Simulation summary

Compound	Symmetry	Theory	Result
BaMg3Ga2	C2/m	MACE-MPA-0 (machine-learned potential)	unit cell volume 625.5 Å³; number of formula units Z 4; volume per atom 26.06 Å³
AgZn2GaTe4	I-42m	PET-OMat-S (machine-learned potential)	conventional cell volume 489.9 Å³; number of formula units Z 2; volume per atom 30.62 Å³
VSnPtSe6	Cm	r²SCAN+D3(BJ)	volume of the unit cell (18 atoms) 404.0 Å³; volume per atom 22.44 Å³
CoPt3Cu4	C2/m	SevenNet-l3i5 (machine-learned potential)	cell volume V 213.4 Å³; number of formula units Z 2
AgZnAlTe3	P1	r²SCAN	conventional cell volume (6 atoms) 180.3 Å³
Cu2ZnGeTe2S2	P1	r²SCAN+rVV10	unit cell volume (8 atoms) 177.8 Å³; volume per atom 22.23 Å³
ordered Al0.75Ga0.25N	Pm-3m	CHGNet 0.3.0+D3(BJ) (machine-learned potential)	unit cell volume (8 atoms) 68.56 Å³
CmHP4O12	P-1	r²SCAN	cell volume V (36 atoms) 467.3 Å³
Cs2Pm2ZrS6	C2/m	r²SCAN+rVV10	cell volume 679.4 Å³; number of atoms in the cell 22
Zr4HfAlN6	C2/m	GGA-PBEsol	volume of the conventional unit cell (24 atoms) 301.1 Å³
Y2InSc3O6	C2/m	LDA	unit cell volume (24 atoms) 373.9 Å³
LiAgTaNbO6	R3	WC	unit-cell volume (hexagonal axes, Z = 3) 344.5 Å³; volume per atom 11.48 Å³
BAl2P3	P3m1	GGA-PBEsol	unit cell volume (Z = 1) 104.7 Å³; volume per atom 17.45 Å³
CaZn5	P6/mmm	RPBE	unit cell volume 107.9 Å³; number of formula units Z 1
InN	P-6m2	r²SCAN+rVV10	cell volume V (4 atoms) 62.08 Å³; volume per atom 15.52 Å³
ScMnGe	P4/nmm	optPBE-vdW	unit-cell volume (6 atoms) 100.5 Å³; volume per atom 16.75 Å³
Mg2InPN4	Pmn21	r²SCAN	volume of the unit cell 190.6 Å³; number of atoms in the cell 16
Ba3SnTeS7	P63	r²SCANh	volume of the conventional unit cell 739.7 Å³; number of atoms in the cell 24
KIrS2	P-3m1	LDA	volume of the conventional unit cell (Z = 1) 77.36 Å³
HfTcB2	Pnma	r²SCAN	cell volume 182.4 Å³; number of atoms in the cell 16
KNaTl2O2	Cm	r²SCAN	cell volume (12 atoms) 264.3 Å³
LaNiC2 (lanthanum nickel carbide)	Amm2	optB88-vdW	conventional cell volume 112.0 Å³; number of formula units Z 2
LiNbS3	R3c	r²SCAN	volume of the conventional unit cell (hexagonal axes, 30 atoms) 585.8 Å³
Al2Ga4NP3As2	Pm	PET-MAD-S 1.6 (machine-learned potential)	unit-cell volume 232.3 Å³; number of atoms in the cell 12; volume per atom 19.36 Å³